DFT results

According to r²SCAN, tetragonal NdRuGe in P4/nmm, no. 129 has a C11 of 175 GPa, a C12 of 58.6 GPa, a C13 of 56.3 GPa, a C33 of 113 GPa, a C44 of 28.7 GPa and a C66 of 90.5 GPa.
At the r²SCAN level, orthorhombic WRu6Al5 in Cmmm, no. 65 shows a C44 of 133 GPa, a C55 of 131 GPa and a C66 of 122 GPa.
According to r²SCAN, cubic SrCo4As12 in Im-3, no. 204 has a C11 of 236 GPa, a C12 of 52.4 GPa and a C44 of 69.1 GPa.
According to r²SCAN, tetragonal BaPr2In2O7 in P42/mnm, no. 136 has a C11 of 212 GPa, a C12 of 101 GPa, a C13 of 104 GPa, a C33 of 203 GPa, a C44 of 63.9 GPa and a C66 of 63.8 GPa.
At the r²SCAN+rVV10 level, monoclinic PtInTe4 in C2/m, no. 12 shows a C44 of 36.0 GPa, a C55 of 26.1 GPa, a C66 of 12.7 GPa, a C15 of -19.5 GPa, a C25 of 4.6 GPa and a C35 of -16.1 GPa.
At the r²SCAN level, La2O2(O2) in Amm2 shows a C44 of 35.5 GPa, a C55 of 49.7 GPa and a C66 of 52.4 GPa.
At the r²SCAN+rVV10 level, monoclinic AgMnP2S6 in C2, no. 5 (remark: elastically unstable) shows a C44 of -2.9 GPa, a C55 of 6.2 GPa, a C66 of -1.9 GPa, a C15 of 0.9 GPa, a C25 of -2.1 GPa and a C35 of -0.4 GPa.
At the r²SCAN+rVV10 level, tetragonal La4SbTe7 in P-4m2, no. 115 shows a C11 of 98.7 GPa, a C12 of 55.9 GPa, a C13 of 31.4 GPa, a C33 of 103 GPa, a C44 of 29.0 GPa and a C66 of 41.2 GPa.
According to r²SCAN, tetragonal MnRh4CuGa2 in P4/mmm, no. 123 has a C11 of 343 GPa, a C12 of 104 GPa, a C13 of 172 GPa, a C33 of 279 GPa, a C44 of 119 GPa and a C66 of 52.7 GPa.
At the r²SCAN level, rhombohedral YMg2Au4In in R-3m, no. 166 shows a C11 of 147 GPa, a C12 of 62.1 GPa, a C13 of 66.8 GPa, a C33 of 83.5 GPa, a C44 of 27.4 GPa and a C14 of -11.3 GPa.
According to r²SCAN, Sr2Pt6SiP in R-3m has a C11 of 202 GPa, a C12 of 103 GPa, a C13 of 115 GPa, a C33 of 172 GPa, a C44 of 34.0 GPa and a C14 of -11.3 GPa.
At the r²SCAN+rVV10 level, triclinic C12H32Se2Si4 in P-1, no. 2 shows a C11 of 14.6 GPa, a C12 of 4.3 GPa, a C13 of 3.8 GPa, a C22 of 17.1 GPa, a C23 of 6.7 GPa and a C33 of 22.4 GPa.
According to r²SCAN, monoclinic Ca3MoO6 in C2/m, no. 12 has a C11 of 232 GPa, a C12 of 51.1 GPa, a C13 of 89.2 GPa, a C22 of 213 GPa, a C23 of 106 GPa and a C33 of 230 GPa.
At the r²SCAN level, orthorhombic Hg2ZnS3 in Cmc21, no. 36 shows a C44 of 17.0 GPa, a C55 of 16.6 GPa and a C66 of 18.9 GPa.
At the r²SCAN level, Ba3Zn4Al2 in C2/m shows a C46 of 7.0 GPa.
According to r²SCAN+U, layered LiFe(SO4)(OH) has a C11 of 75.6 GPa, a C12 of 34.9 GPa, a C13 of 40.3 GPa, a C22 of 118 GPa, a C23 of 52.5 GPa and a C33 of 108 GPa.
At the r²SCAN level, BiMg2HfO6 in R3 shows a C15 of -3.9 GPa.
At the r²SCAN level, tetragonal Ca2Rh3ZnGa4 in P-4m2, no. 115 shows a C11 of 116 GPa, a C12 of 76.6 GPa, a C13 of 102 GPa, a C33 of 133 GPa, a C44 of 32.1 GPa and a C66 of 24.8 GPa.
According to r²SCAN+rVV10, CuGa2(SeO3)4 in P21/c has a C46 of -1.3 GPa.
According to r²SCAN, monoclinic CaCu(SeO3)2 in C2/c, no. 15 has a C44 of 49.3 GPa, a C55 of 24.5 GPa, a C66 of 19.4 GPa, a C15 of 4.7 GPa, a C25 of 12.6 GPa and a C35 of 14.5 GPa.
According to r²SCAN, monoclinic Dy2CoGe2 in C2/m, no. 12 has a C46 of 2.2 GPa.
At the r²SCAN level, orthorhombic Th2Al7 in Pbam, no. 55 shows a C11 of 181 GPa, a C12 of 34.0 GPa, a C13 of 51.2 GPa, a C22 of 169 GPa, a C23 of 53.2 GPa and a C33 of 180 GPa.
According to r²SCAN, monoclinic Ba5Al in C2/m, no. 12 has a C11 of 20.1 GPa, a C12 of 5.3 GPa, a C13 of 4.2 GPa, a C22 of 25.2 GPa, a C23 of 5.4 GPa and a C33 of 17.1 GPa.
At the r²SCAN level, CrB-type TaB shows a C11 of 540 GPa, a C12 of 159 GPa, a C13 of 192 GPa, a C22 of 593 GPa, a C23 of 145 GPa and a C33 of 584 GPa.
At the r²SCAN+rVV10 level, monoclinic Ge2SiAs3 in C2/m, no. 12 shows a C46 of 16.4 GPa.
According to r²SCAN, orthorhombic CuZnPdO4 in Imma, no. 74 has a C44 of 62.1 GPa, a C55 of 54.7 GPa and a C66 of 31.1 GPa.
At the r²SCAN level, monoclinic BaV2O6 in P21/c, no. 14 shows a C11 of 74.9 GPa, a C12 of 65.1 GPa, a C13 of 30.0 GPa, a C22 of 158 GPa, a C23 of 64.4 GPa and a C33 of 168 GPa.
According to r²SCAN, tetragonal CaCu2Si2 in I4/mmm, no. 139 has a C11 of 193 GPa, a C12 of 28.3 GPa, a C13 of 70.2 GPa, a C33 of 188 GPa, a C44 of 65.0 GPa and a C66 of 45.1 GPa.
At the r²SCAN level, orthorhombic FeCo5Al6 in Cmmm, no. 65 shows a C11 of 402 GPa, a C12 of 75.3 GPa, a C13 of 114 GPa, a C22 of 402 GPa, a C23 of 115 GPa and a C33 of 360 GPa.
According to r²SCAN, grossite CaAl4O7 has a C44 of 62.1 GPa, a C55 of 45.5 GPa, a C66 of 33.3 GPa, a C15 of 17.8 GPa, a C25 of 3.2 GPa and a C35 of -21.6 GPa.
At the r²SCAN level, orthorhombic Ti4NbCo3 in Pmmm, no. 47 shows a C11 of 253 GPa, a C12 of 101 GPa, a C13 of 90.9 GPa, a C22 of 219 GPa, a C23 of 97.4 GPa and a C33 of 229 GPa.
At the r²SCAN level, tetragonal SrYB12 in P4/mmm, no. 123 shows a C11 of 468 GPa, a C12 of 18.5 GPa, a C13 of 16.9 GPa, a C33 of 466 GPa, a C44 of 62.1 GPa and a C66 of 64.2 GPa.